First-principles data

r²SCAN gives SrCa3Ge2 (space group Pmc21) an average second-order on-site IFC of Sr atoms of 56 N/m, an average second-order on-site IFC of Ca atoms of 64 N/m and an average second-order on-site IFC of Ge atoms of 69 N/m.

r²SCAN predicts that Nb$_{5}$Te$_{4}$ (space group I4/m) (uniaxial strain ε = +2% along [001]) has an electronic DOS in a window of about ±0.2 eV centered on the Fermi energy of 0.611 states/eV per atom and a longitudinal stress in uniaxial tension (+) or compression (−) of 0.974 GPa.

r²SCAN predicts that Eu$_{2}$(CN$_{2}$)Cl$_{2}$ (space group C2/m) (calculated at 600 K) has a frequency at 50% cumulative lattice thermal conductivity of 42 cm-1 and a frequency at 90% cumulative lattice thermal conductivity of 96 cm-1.

HISS gives ordered Rb$_{0.5}$Li$_{0.5}$Br(100) (space group Immm) (film 8.5 angstroms in thickness) an E$_{vac}$ − E$_{CBM}$ of 1.70 eV.

r²SCAN predicts that Mg4Pt5Zn (space group P4/mmm) has a mean atomic volume of 15.2 Å³/atom.

r2SCAN+rVV10 gives C4H6CuN8 (space group P21/c) a ΔE$_{hull}$ of 222 meV atom⁻¹, a cohesive energy per atom of 4.56 eV per atom and a volumetric mass density of 1.86 g cm⁻³.

r²SCAN predicts that LaAg2BiO2S2 (space group P4mm) has a powder d$_{eff}$ of 51.5 pm/V, a maximum SHG coefficient d for parallel pump and harmonic polarizations of 60.0 pm/V and a Miller's delta of 0.162 pm/V.

r²SCAN gives La$_{6}$HfO$_{12}$ (space group R$\bar{3}$) (remark: has imaginary modes) a largest imaginary phonon frequency of -66 cm-1.

HSE06 predicts that KLiCuTaS$_{4}$ (space group Ama2) has a theoretical smallest direct gap of 3.21 eV.

r2SCAN+U gives ZnNiF6 (space group R-3) an electron–LO-phonon coupling constant α$_{e}$ of 4.12, a binding energy of the electron polaron of 197 meV, a Fröhlich coupling constant α for holes of 4.79, a stabilisation energy of the hole polaron of 231 meV and an average longitudinal optical (LO) phonon energy of 45 meV.

r2SCAN+rVV10 gives RaHfS$_{3}$ (space group Pm$\bar{3}$m) a splitting of the top two valence bands of 0.00 eV.

r²SCAN predicts that Sc$_{6}$VBi$_{2}$ (space group P$\bar{6}$2m) has an average interband ε₂ between 800 and 2500 nm of 23.

r2SCAN+rVV10 gives a Cu(100) (Fm$\bar{3}$m)/WSi$_{2}$(001) (I4/mmm) junction an interfacial work of separation of 3.37 J/m², a minimum interfacial distance of 2.22 Å and a ΔΦ (Cu relative to WSi$_{2}$) of 0.06 eV.

r²SCAN predicts that Co$_{4}$Si$_{5}$ (space group P2$_{1}$/m) has a distance between the nearest cobalt and silicon atoms of 2.18 Å.

Boltzmann transport at a constant relaxation time (r2SCAN's bands fitted to HSE06's, with spin-orbit coupling) gives Li$_{4}$Ti$_{4}$Ni$_{5}$Ge$_{5}$ (space group I$\bar{4}$) (temperature: 600, bands: hse06, doping: 21) a p-type Seebeck coefficient S (CRTA, p = 10²¹ cm⁻³, T = 600 K) of 147 uV/K, a hole conductivity effective mass at p = 10²¹ cm⁻³ and 600 K of 1.03 mₑ, a Fermi surface complexity factor at a hole concentration of 10²¹ cm⁻³ and 600 K of 4.9, a power factor S²σ at optimal hole doping at 600 K for a relaxation time of 10 fs of 59.8 μW/(cm K²), a maximum p-type power factor along the best axis at 600 K (τ = 10 fs) of 65.0 μW/(cm K²) and a p-type PF_best/PF_worst at 600 K and the optimal doping for the best axis of 1.1.

r2SCAN+D3(BJ) predicts that HBr (space group P6$_{3}$/mmc) has a theoretical E$_{gap}$ of 1.44 eV.